Q: What does r²SCAN give for InScO₃ (Imma, No. 74)?
A: The cell volume V (20 atoms) is 244.2 Å³.

Q: What does r²SCAN+rVV10 give for ZrP₂S₆ (C2/m, No. 12)?
A: The cell volume V (18 atoms) is 442.8 Å³.

Task: estimate the r²SCAN result for La₃Pd₄Zn₄ (Immm, No. 71).
Answer: cell volume V 450.3 Å³ and number of formula units Z 2

Q: What does SevenNet-l3i5 (machine-learned potential) give for Mg₂PtGaO₆ (R3, No. 146)?
A: The cell volume V (hexagonal axes, 30 atoms) is 319.2 Å³.

Q: What does PBEsol give for GeC (germanium carbide) (P4₂/mnm, No. 136)?
A: The cell volume V (Z = 4) is 101.0 Å³.

Q: What does r²SCAN+rVV10 give for Ti5CN4 (R-3m)?
A: The cell volume V (hexagonal axes) is 286.8 Å³ and the number of formula units Z is 3.

Task: estimate the r²SCAN result for Zr₄Co₇Ge₆ (Im3̄m, No. 229).
Answer: cell volume V (34 atoms) 484.2 Å³

Task: estimate the PET-OMat-S (machine-learned potential) result for Y₂InGa₃N₆ (P31m, No. 157).
Answer: cell volume V 176.5 Å³ and number of formula units Z 1

Task: estimate the r²SCAN result for Cd₃S₂Te (Imm2, No. 44).
Answer: cell volume V (12 atoms) 340.0 Å³

Task: estimate the HSE06+D3 result for orthorhombic Fe₇C₃ (Pnma, No. 62).
Answer: cell volume V 384.8 Å³ and number of formula units Z 4

Task: estimate the vdW-DF3-opt2 result for Cs₂HgCl₄ (cesium tetrachloromercurate) (Pnma, No. 62).
Answer: cell volume V (Z = 4) 961.8 Å³

Task: estimate the r²SCAN result for Co₄Pd (P3̄m1, No. 164).
Answer: cell volume V (Z = 2) 117.1 Å³

Task: estimate the r²SCAN result for Y₂IrSe (R3̄m, No. 166).
Answer: cell volume V (hexagonal axes) 288.6 Å³ and number of atoms in the cell 12

Task: estimate the r²SCAN+U result for Nb5V4O12 (Pm).
Answer: cell volume V 242.6 Å³ and number of atoms in the cell 21

Task: estimate the r²SCAN result for Ag₃Sb (Pmmn, No. 59).
Answer: cell volume V (8 atoms) 156.0 Å³

Q: What does HSE06+D3 give for MgSiS₃ (R3̄, No. 148)?
A: The cell volume V (hexagonal axes) is 520.4 Å³ and the number of formula units Z is 6.